When cubic SmN in Fm-3m, #225 is calculated with r2SCAN meta-GGA, the density is 8.42 g/cm³ and the energy above competing phases is -287 meV/atom. As measured, it has a density of 8.5 g/cm³ (cubic, theoretical (fully dense) density).
We ran r2SCAN meta-GGA on cubic Mg5Pd10Si16 in F-43m, #216 and found that its density is 5.46 g/cm³, its energy above competing phases is 3 meV/atom, its cohesive energy is 4.46 eV/atom and its states at Fermi level is 0.20 per eV per atom.
We ran DFT (PBEsol) on RbVN2 in Fd-3m and found that its density is 3.916 g/cm³, its mean distance to the nearest neighbour is 2.190 Å, its lattice constant a is 8.231 Å and its mean distance from the Rb site to its 20 nearest neighbours is 3.473 Å.
When orthorhombic Sc4Bi3Te in Cmmm, #65 is calculated with r²SCAN+rVV10, the density is 7.36 g/cm³, the energy above competing phases is 13 meV/atom, the cohesive energy is 4.36 eV/atom and the states at Fermi level is 0.31 per eV per atom.
When Cu18MnIn9Ga7HfO36 in P3m1 is calculated with r2SCAN meta-GGA, the density is 6.40 g/cm³, the energy above competing phases is 79 meV/atom and the cohesive energy is 4.53 eV/atom.
When orthorhombic BaNiO2 in Cmcm, #63 is calculated with r²SCAN+U, the density is 6.03 g/cm³ and the energy above competing phases is 22 meV/atom.
We ran r2SCAN meta-GGA on orthorhombic NaTcO(AsO4) in Pnma, #62 and found that its density is 4.52 g/cm³, its energy above competing phases is 51 meV/atom and its cohesive energy is 4.67 eV/atom.
When Li3Se4 in P1 is calculated with r²SCAN+rVV10, the density is 3.70 g/cm³, the energy above competing phases is 82 meV/atom and the cohesive energy is 3.07 eV/atom.
When CoNiAl3 in P3m1 is calculated with r2SCAN meta-GGA, the density is 4.92 g/cm³, the cohesive energy is 4.52 eV/atom and the states at Fermi level is 0.519 per eV per atom.
When monoclinic K12Cd6Te11 in Cm, #8 is calculated with r²SCAN+rVV10, the density is 3.85 g/cm³ and the cohesive energy is 2.58 eV/atom.
We ran HSE06+D3 on C6H6IAs in P21/m and found that its density is 2.299 g/cm³, its mean distance to the nearest neighbour is 1.255 Å, its lattice constant a is 7.394 Å, its lattice constant b is 7.100 Å, its lattice constant c is 7.722 Å and its β of the conventional cell is 93.90 °.
When boron magnesium calcium zirconium oxide glass (B0.52Mg0.2Ca0.14Zr0.14O1.4) is calculated with r²SCAN+rVV10 (remark: a learned potential made the glass), the density is 3.152 g/cm³, the Young's modulus is 75.430 GPa, the mean coordination of the cations is 4.545, the mean bond length is 1.907 Å and the formation energy is -2.948 eV/atom.